With DD-RSH-CAM, we obtain for In vacancy in CuInZrSe3 [Cmcm] a trap level Et − Ev (-/0) of 0.00 eV and a trap depth Ec − Et (-/0) of 0.70 eV.
With DFT-HSE06, we obtain for a (110) film of B4CO4 (about 12 Å thick (on the ordered crystal's own axes), with S for the outermost O) a calculated minimum direct band gap of 3.590 eV.